BaCu<sub>2</sub>BP in I4mm
functional: hybrid DFT (HSE06)
volume of the unit cell (Z = 2): 178.2 Å³

TlSbS<sub>3</sub> in Cmc2<sub>1</sub>
functional: DFT (LDA)
volume of the unit cell (Z = 4): 457.4 Å³

Cs2CaCu3F12 in R-3m
functional: DFT (r2SCAN)
volume of the unit cell (hexagonal axes): 846.7 Å³
number of formula units Z: 3

Ba2N2Te in C2/m
functional: rev-vdW-DF2
volume of the unit cell (Z = 2): 273.1 Å³

NiSi in Pmmn
functional: DFT (r2SCAN)
volume of the unit cell: 45.26 Å³
number of formula units Z: 2

CaMgIn in P-62m
functional: DFT (PBE)
volume of the unit cell: 250.4 Å³
number of atoms in the cell: 9

Sr<sub>7</sub>CaTi<sub>8</sub>O<sub>24</sub> in Pm-3m
functional: DFT (PBE)
volume of the unit cell: 487.2 Å³
number of formula units Z: 1
volume per atom: 12.18 Å³

TaP in P6<sub>3</sub>/mmc
functional: DFT (PBEsol)
volume of the unit cell: 124.5 Å³
number of formula units Z: 4

Sr<sub>2</sub>ZrGeO<sub>6</sub> in Fm-3m
functional: PBE0
volume of the unit cell (40 atoms): 494.8 Å³

Pd<sub>5</sub>SnGe in P4/mmm
functional: optB88-vdW
volume of the unit cell (Z = 1): 115.6 Å³
volume per atom: 16.52 Å³

Ni3Fe in Pmmn
functional: DFT (PBEsol)
volume of the unit cell: 84.54 Å³
number of atoms in the cell: 8

YCo6Ga6 in Immm
functional: DFT (PBE)
volume of the unit cell: 356.5 Å³
number of formula units Z: 2

Zr<sub>3</sub>Rh<sub>4</sub>Ge<sub>2</sub>Si<sub>2</sub> in Immm
functional: DFT (r2SCAN)
volume of the unit cell (Z = 2): 351.8 Å³

Ta<sub>5</sub>Ga<sub>2</sub>C<sub>3</sub> in R-3m
functional: DFT (r2SCAN)
volume of the unit cell (hexagonal axes): 405.6 Å³
number of formula units Z: 3

zinc-blende HgSe in F-43m
functional: MACE-MPA-0 (machine-learned potential)
volume of the unit cell: 248.9 Å³
number of formula units Z: 4
volume per atom: 31.11 Å³

LaWN<sub>3</sub> in C2/c
functional: DFT (r2SCAN)
volume of the unit cell: 663.6 Å³
number of atoms in the cell: 40
volume per atom: 16.59 Å³

stannite Ag₂GeS₄Zn
functional: DFT (r2SCAN)
volume of the unit cell: 342.9 Å³
number of atoms in the cell: 16

Hg<sub>4</sub>Zn<sub>2</sub>S<sub>3</sub>Se<sub>3</sub> in P3m1
functional: DFT (PBEsol)
volume of the unit cell (Z = 1): 298.4 Å³
volume per atom: 24.87 Å³

Ba<sub>3</sub>SrAu<sub>2</sub>O in Cmmm
functional: MACE-MPA-0 (machine-learned potential)
volume of the unit cell: 951.8 Å³
number of atoms in the cell: 28

Be<sub>2</sub>B<sub>2</sub>O<sub>5</sub> in C2/c
functional: DFT (r2SCAN)
volume of the unit cell: 339.8 Å³
number of formula units Z: 4

PbO in Pnma
functional: rev-vdW-DF2
volume of the unit cell: 152.6 Å³
number of formula units Z: 4
volume per atom: 19.08 Å³

CuUF<sub>6</sub> in P-1
functional: r²SCAN+U
volume of the unit cell (8 atoms): 121.4 Å³
volume per atom: 15.17 Å³

Sn<sub>3</sub>SeTe<sub>2</sub> in P-3m1
functional: DFT (PBE)
volume of the unit cell: 188.8 Å³
number of formula units Z: 1

V<sub>4</sub>WO<sub>9</sub> in P-1
functional: r²SCAN+U
volume of the unit cell: 351.4 Å³
number of formula units Z: 2
volume per atom: 12.55 Å³